First-principles data

With rigid-ion Morse (force field), we obtain for TiO2 (P63/mmc) a cell volume V of 279.3 Å³ and a number of atoms in the cell of 12. With DFT (r2SCAN), we obtain for Mg2ZnTe3 (Cc) a cell volume V of 768.0 Å³ and a number of atoms in the cell of 24. Calculations on CsIrSe2 (P63/mmc) with DFT (PBEsol) yield a cell volume V of 196.3 Å³, a number of atoms in the cell of 8 and a volume per atom of 24.54 Å³. Calculations on KLaMnWO6 (P21) with hybrid DFT (HSE06) yield a cell volume V of 260.8 Å³ and a number of atoms in the cell of 20. Calculations on CaZn3O4 (Amm2) with WC yield a cell volume V (16 atoms) of 218.3 Å³ and a volume per atom of 13.65 Å³. With HSEsol, we obtain for HfAu2 (I4/mmm) a cell volume V (6 atoms) of 107.3 Å³. Calculations on CuInSi2O6 (R3) with PET-MAD-S 1.6+D3(BJ) (machine-learned potential) yield a cell volume V (hexagonal axes, 30 atoms) of 288.2 Å³ and a volume per atom of 9.607 Å³. With DFT (r2SCAN), we obtain for Ag2YBiTe4 (P2/m) a cell volume V of 236.1 Å³ and a number of atoms in the cell of 8. With DFT (r2SCAN), we obtain for ZnGe3O7 (P-1) a cell volume V (Z = 2) of 210.5 Å³. With SevenNet-l3i5 (machine-learned potential), we obtain for ordered K2PbPBr0.5Cl0.5 (Immm) (remark: doubtful: it relaxed to a cell whose proportions differ from the given one's by over 8%) a cell volume V (20 atoms) of 713.1 Å³. With DFT (r2SCAN), we obtain for Co3H (P63/mmc) a cell volume V of 67.60 Å³ and a number of atoms in the cell of 8. With hybrid DFT (HSE06), we obtain for Pb4CdSnSe6 (P-3m1) a cell volume V of 334.5 Å³ and a number of atoms in the cell of 12. With DFT (r2SCAN), we obtain for MnFe3N4 (P-43m) a cell volume V of 77.15 Å³ and a number of atoms in the cell of 8. Calculations on HfTaC2 (P-4m2) with DFT (PBEsol) yield a cell volume V (4 atoms) of 58.37 Å³. Calculations on NaLaMn2As2O (P4/nmm) with DFT (r2SCAN) yield a cell volume V of 275.9 Å³, a number of atoms in the cell of 14 and a volume per atom of 19.71 Å³. Calculations on Pb4MgSe5 (I4/m) with r²SCAN+rVV10 yield a cell volume V of 548.8 Å³, a number of atoms in the cell of 20 and a volume per atom of 27.44 Å³.